* Al2AsIn6N4P3 [Cm]: DFT-PBEsol unit cell volume (32 atoms) 670.7 Å³
* Be2Pb2SSe3 [P3m1]: DFT-PBEsol cell volume V (8 atoms) 193.4 Å³
* CHf2N3SiTi3 [Imm2]: DFT-PBEsol volume of the conventional unit cell (20 atoms) 251.4 Å³, volume per atom 12.57 Å³
* zirconium telluride (Zr5Te4) [I4/m]: DFT-PBEsol cell volume 438.1 Å³, number of atoms in the cell 18
* CaDy2ThS6 [P21/m]: DFT-r2SCAN cell volume (20 atoms) 452.0 Å³
* lithium manganese chromium oxide (Li2MnCr3O8) [P6_3mc]: MACE-MPA-0 (machine-learned potential) volume of the unit cell (28 atoms) 279.9 Å³
* cesium germanide (Cs5Ge3) [C2]: DFT-r2SCAN volume of the unit cell 7685 Å³, number of formula units Z 16
* titanium tantalum carbide (TiTaC2) [P4/mmm]: DFT-PBEsol unit cell volume 41.84 Å³, number of formula units Z 1, volume per atom 10.46 Å³
* TiMnFe4 intermetallic [F-43m]: DFT-r2SCAN cell volume V (24 atoms) 309.1 Å³
* cubic Laves phase HfZn2: DFT-PBE unit cell volume 396.9 Å³, number of atoms in the cell 24, volume per atom 16.54 Å³
* Ca2La intermetallic [Fd-3m]: MS2 cell volume V 1044 Å³, number of atoms in the cell 24
* Ca3SiO5 [I4/mcm]: DFT-HSE06 unit-cell volume (36 atoms) 442.5 Å³, volume per atom 12.29 Å³